| compound | symmetry | theory | frequency of the lowest Γ-point optical mode (negative values denote imaginary frequencies) [cm-1] |
|---|---|---|---|
| tetragonal RuHf₂ | P4/mmm, tetragonal | r²SCAN | 65.85 |
| Ba2Ag2Al | Immm | GGA-PBEsol | 69.48 |